- CaSc(BO3)2 [R-3, rhombohedral]: HSE06 calculated gap of one spin 7.38 eV
- Sr3YRhO6 [R-3c]: r2SCAN gap slope with pressure 14.9 meV/GPa, calculated gap slope with log volume -1.74 eV, calculated least direct gap slope with log volume -1.93 eV, hydrostatic bulk modulus 117 GPa
- ZnTeO4 [Pbcn]: r2SCAN electrons per atom (filled shells, Zn 3d) 9.9, band centre from the valence band top (filled shells, Zn 3d) -4.32 eV, electrons per atom (filled shells, Te 5s) 0.7, band centre from the valence band top (filled shells, Te 5s) -10.40 eV, electrons per atom (filled shells, Te 5p) 1.3, band centre from the valence band top (filled shells, Te 5p) -6.34 eV
- Mn2RuSn [I-4m2, tetragonal]: PBEsol electron phonon coupling lambda (carriers by spin, other) 0.11, transport electron phonon coupling (carriers by spin, other) 0.12
- CrZn2Al8 [C2/m, monoclinic]: r2SCAN energy of formation 0.0 eV/atom
- BaB2Se4 [Cccm], Eu on Ba's site: r2SCAN+rVV10 with HSE06 band edges transition level above valence band (+1/0) 0.42 eV, transition level below conduction band (+1/0) 2.12 eV
- NaGaF4 [Pbcn, orthorhombic]: r2SCAN electrons per atom (filled shells, Ga 4s) 0.4, band centre from the valence band top (filled shells, Ga 4s) -5.03 eV, electrons per atom (filled shells, Ga 4p) 0.6, band centre from the valence band top (filled shells, Ga 4p) -2.97 eV, electrons per atom (filled shells, F 2p) 5.7, band centre from the valence band top (filled shells, F 2p) -1.45 eV
- GaAl5As4Sb2 [P3m1, trigonal], neutral arsenic vacancy defect (site 3 of 4), 48-atom cell, from the pure elements: r2SCAN defect formation energy 4.4 eV